r2SCAN meta-GGA predicts that the (11-1) surface of HfZrO4 (P21/c) (ending in O over HfZrO2, from the bulk band edges) has a conduction band minimum below the vacuum level of 3.40 eV.
r2SCAN meta-GGA predicts that Ni3Pd (No. 139) has a V/N of 11.7 Å³ per atom.
r2SCAN meta-GGA gives Li3Ir2Ga3 (No. 160) a V/N of 13.5 Å³ per atom.
r2SCAN meta-GGA gives YZr3Zn4 (No. 166) an unscreened Drude plasma energy of 2.71 eV, a smallest principal Drude plasma energy ħω_p of 2.55 eV, a lowest volume plasmon energy Ep of 14.63 eV, a solar energy absorption of an opaque layer of 46 %, a visible light transmittance of a 10 nm film of 23 % and a spectral width of the hyperbolic regime of 0.00 eV.
r2SCAN meta-GGA gives Lu2Si2O7 (No. 96) an E_hull of 9 meV atom⁻¹, a cohesive energy of the solid of 6.92 eV/atom and a mass per unit volume of 6.70 g/cm³. Experimentally, Lu2Si2O7 (thortveitite type, monoclinic, C2/m) has a density of 6.23 g/cm³.
HSE06 hybrid DFT predicts that (CH3NH3)2NaRuCl6 (No. 12) has a magnitude of the largest Ru magnetic moment within atomic spheres of 0.77 Bohr magnetons.
MEAM (force field) predicts that MnFe7 (100) (No. 65) (6.9 Å film) has a surface energy of 2.38 J m⁻².
r2SCAN meta-GGA gives stannite Cu2CoSnSe4 an effective hole mass parallel to the ab plane of 0.89 mₑ and a c-axis hole mass mh,c of 0.53 mₑ.